DFT results

Q: What does DFT-r2SCAN give for RhCaAs2 [I4/mmm, tetragonal]?
A: The states at the Fermi level per eV per atom of its element (Ca 3d) is 0.24, the states at the Fermi level per eV per atom of its element (Rh 4d) is 0.68, the states at the Fermi level per eV per atom of its element (As 4s) is 0.019 and the states at the Fermi level per eV per atom of its element (As 4p) is 0.37.

Task: estimate the r²SCAN+rVV10 result for VCN2F [Cmcm, orthorhombic].
Answer: bulk over shear modulus 1.46, longitudinal sound speed 5.20 km/s, transverse sound speed 3.11 km/s, mean sound speed 3.44 km/s, Debye temperature 466 K and minimum lattice thermal conductivity 1.3 W/(m K)

Q: What does r²SCAN+rVV10 shifted to the HSE06 gap give for Ba2MgZrS5 [Cmc21]?
A: The refractive index at 589 nm (along a) is 2.65, the refractive index at 589 nm (along b) is 2.65 and the refractive index at 589 nm (along c) is 2.44.

Q: What does DFT-r2SCAN give for KVO2(SeO4)·H2O [P2_1/c, monoclinic]?
A: The electrons per atom (filled shells, Se 4p) is 1.4, the band centre from the valence band top (filled shells, Se 4p) is -5.63 eV, the electrons per atom (filled shells, O 2p) is 4.8 and the band centre from the valence band top (filled shells, O 2p) is -2.36 eV.

Q: What does DFT-HSE06 give for a Bi vacancy (V_Bi) in epsilon-bismuth sesquioxide [Pccn, orthorhombic]?
A: The transition level above valence band (+3/+2) is 0.54 eV, the transition level below conduction band (+3/+2) is 2.73 eV, the transition level above valence band (+2/+1) is 0.70 eV, the transition level below conduction band (+2/+1) is 2.57 eV, the transition level above valence band (+1/0) is 1.20 eV and the transition level below conduction band (+1/0) is 2.07 eV.

Q: What does DFT-r2SCAN give for palladium(II) selenite (PdSeO3) [Pnma, orthorhombic]?
A: The field gradient Vzz (Se) is -34.6 ×10²¹ V/m² and the field gradient's asymmetry (Se) is 0.02.

Task: estimate the DFT-r2SCAN result for Ca2ScAlS5 [Cmc21].
Answer: electron density of states mass 0.79 m_e, effective density of conduction states at 300 K 1.8e+19 per cm³, distance to the next conduction band 0.38 eV, hole mass 1.7 m_e, hole density of states mass 2.0 m_e and effective density of valence states at 300 K 7.2e+19 per cm³

Q: What does PBEsol+DMFT give for Ni2VCa2 [C2/m, monoclinic]?
A: The largest lasting moment of a d shell in the paramagnet is 2.802 μB and the largest instantaneous moment of a d shell is 3.170 μB.

Q: What does PBEsol+SOC give for Fe substituting for In (site 4 of 4) in In2BAs3 [P3m1] (1 in 16) (remark: doubtful: the moment doesn't fit the electron count, so bands are partly filled on this k-mesh)?
A: The net spin moment of the cell is 3.217 μB, the largest spin moment on one atom is 2.591 μB and the largest orbital moment on one atom, in size is 0.087 μB.

Q: What does DFT-r2SCAN give for Cs4SiS4(100) [P4_2/nmc, tetragonal]?
A: The surface energy is 0.2 J/m2.

Task: estimate the optB86b-vdW result for Y3MgN [Pm-3m, cubic] (remark: without LO-TO splitting).
Answer: highest zone-center phonon 346 cm-1

Task: estimate the DFT-HSE06 result for ordered Mg0.5Zn0.5Te [Pmn2_1, orthorhombic] (+2% [100] uniaxial strain).
Answer: longest distance from Zn to its first shell of neighbours 2.703 Å and mean transverse strain -0.577 %

Q: What does DFT-r2SCAN give for Sn2Au9Ca3 [Immm, orthorhombic]?
A: The states at the Fermi level per eV per atom of its element (Ca 3d) is 0.27, the states at the Fermi level per eV per atom of its element (Au 5d) is 0.069, the states at the Fermi level per eV per atom of its element (Sn 5s) is 0.071 and the states at the Fermi level per eV per atom of its element (Sn 5p) is 0.61.

Task: estimate the DFT-r2SCAN result for Ni7Y3Si4 [C2/m, monoclinic].
Answer: mean Bader charge (Y) 1.68 e, mean Bader charge (Ni) -0.53 e and mean Bader charge (Si) -0.33 e

Q: What does PET-OMAD-S (machine-learned potential) give for Al2Ag2STeSe2 [C2, monoclinic] (biaxially strained by -1% in the (001) plane)?
A: The energy relative to the unstrained cell is 1.135 meV/atom and the mean in-plane stress, positive in tension is -0.729 GPa.

Q: What does DFT-r2SCAN give for InZrHf2B [P4/mmm, tetragonal]?
A: The interband ε2 (0.5 eV) is 0.65, the interband ε2 (0.75 eV) is 0.83, the interband ε2 (1 eV) is 3.0, the interband ε2 (1.25 eV) is 8.3, the interband ε2 (1.5 eV) is 12 and the interband ε2 (2 eV) is 18.

Q: What does DFT-HSE06 give for ordered Mg0.5Zn0.5O [P3m1, trigonal] (superlattice with a 1 + 1 repeat)?
A: The volume is 12 Å³/atom.

Task: estimate the vdW-DF3-opt2 result for dhcp lanthanum metal [P6_3/mmc, hexagonal].
Answer: bulk modulus 28 GPa
Experiment gives it a bulk modulus of 27.9 GPa (dhcp, 300 K).

Q: What does DFT-r2SCAN give for La3IrPt2Ga3 [P-62m]?
A: The colour CIELAB (L*) is 74, the colour CIELAB (a*) is 0.00, the colour CIELAB (b*) is 3 and the colour CIELAB (C*) is 3.

Q: What does r²SCAN with HSE06 band edges give for F on the O site (F_O) in Zn2BaSi2O7 [Cmcm, orthorhombic] (Wyckoff position 16h (0.13, 0.31, 0.54), at the chemical potential limit most favourable to the defect)?
A: The formation energy with Fermi level at valence band top (charge +1) is -2.31 eV and the formation energy with Fermi level at valence band top (charge -1) is 6.49 eV.

Q: What does DFT-HSE06 give for Si on the O site (Si_O) in amorphous La20Al20O60 (remark: this method failed its lab check; a learned potential made the glass)?
A: The standard deviation over sites of the transition level above valence band (+2/+1) is 0.28 eV, the standard deviation over sites of the transition level above valence band (+1/0) is 0.32 eV, the standard deviation over sites of the transition level above valence band (0/-1) is 0.35 eV, the standard deviation over sites of the transition level above valence band (-1/-2) is 0.55 eV, the standard deviation over sites of the transition level above valence band (+2/0) is 0.18 eV and the standard deviation over sites of the transition level above valence band (0/-2) is 0.38 eV.

Q: What does DFT-r2SCAN give for In4NiLa [Cmcm, orthorhombic]?
A: The resistivity at 300 K is 23 μΩ cm.

Q: What does rev-vdW-DF2 give for Hf on the La site (Hf_La) (next to 12 Ge) in IrLa2Ge3 [P6/mmm, hexagonal] (1-in-8 replacement)?
A: The density of states within about 0.4 eV of the Fermi level is 0.409 states/eV per atom.

Q: What does DFT-r2SCAN give for Pd2TiAl [P4/mmm]?
A: The mean field temperature is 382 K, the Curie Weiss temperature is 360 K and the magnon bandwidth is 534 meV.